DFT results

When KHgMnBr<sub>6</sub> (P-31c, #163) is calculated with r²SCAN+U+rVV10, the absolute value of the nuclear quadrupole coupling constant of manganese is 3.62 MHz, the highest nuclear quadrupole resonance frequency of manganese is 1.09 MHz, the electric field gradient V<sub>zz</sub> at Br is -24.5 ×10²¹ V/m², the Br quadrupolar asymmetry parameter η<sub>Q</sub> is 0.99, the absolute value of the nuclear quadrupole coupling constant of bromine is 183 MHz and the highest nuclear quadrupole resonance frequency of bromine is 106 MHz.